At the PBEsol level, BaSr3In4As2P2 in I4mm (1 + 1 superlattice) shows a formation energy of -0.70 eV per atom.
According to r²SCAN+rVV10, AgAlTe2 in I-42d has a formation energy of -0.40 eV per atom.
According to r²SCAN+D3(BJ), Ta₄SeS₁₁ in Pm has a formation energy of -1.01 eV per atom.
According to PBEsol, CdPbGeO4 in Pmc21 has a formation energy of -0.97 eV per atom.
According to rVV10, eulytine (bismuth orthosilicate) has a formation energy of -2.14 eV per atom.
According to r²SCAN+D3(BJ), a 2D sheet of CdAt₂ in P3̄m1 (1 ML) has a formation energy of -0.71 eV per atom.
According to r²SCAN+D3, Co3Al2Si3O12 in Ia-3d (remark: D3 may have made this false) has a formation energy of -2.55 eV per atom.
At the r2SCAN level, a random alloy of Zr0.257Ce0.743O2 in Fm-3m shows a formation energy of -3.69 eV per atom.
At the RPA@r²SCAN level, RbLiS in P6̄m2 shows a formation energy of -1.41 eV per atom.
At the r²SCAN+U level, CsPuSnCl₆ in P312 shows a formation energy of -1.97 eV per atom.
At the PBEsol level, YZrRu in Pnma shows a formation energy of -0.36 eV per atom.
According to AM05, CrPt₄NiP in P4/mmm (remark: doubtful: it includes the strain energy of another functional's geometry) has a formation energy of -0.31 eV per atom.
At the PET-MAD-S 1.6+D3(BJ) (machine-learned potential) level, CsRb2LaI6 in R3 shows a formation energy of -1.97 eV per atom.
At the r2SCAN level, Zr₂CdC in Cmcm shows a formation energy of -0.71 eV per atom.
At the HSE06 level, V₂NiCu in P4/mmm shows a formation energy of 0.04 eV per atom.
According to r2SCAN, Ta₄Nb₃Mo₂ in P1̄ has a formation energy of -0.07 eV per atom.
According to optB88-vdW, dinickel nitride in Pbcn (remark: doubtful: it includes the strain energy of another functional's geometry) has a formation energy of 0.12 eV per atom.
According to r²SCAN+rVV10, C₁₄H₉Cl₃N₂ in P1̄ has a formation energy of -0.04 eV per atom.
At the r²SCAN+rVV10 level, Rb₃Y₂InS₆ in C2/m shows a formation energy of -1.80 eV per atom.
At the HSE06 level, Hf₂Cu₂SnSiAsP in I2₁2₁2₁ (remark: doubtful: it includes the strain energy of another functional's geometry) shows a formation energy of -0.55 eV per atom.
According to r²SCAN+rVV10, AgTeO₂F in P2₁/m has a formation energy of -1.05 eV per atom.
At the r2SCAN level, PbSi₆ in Cmcm shows a formation energy of 0.25 eV per atom.
At the r2SCAN level, Mn₄N₃ in P2₁ shows a formation energy of -0.47 eV per atom.
According to r2SCAN, HfPt₂Zn₃ in P6/mmm has a formation energy of -0.65 eV per atom.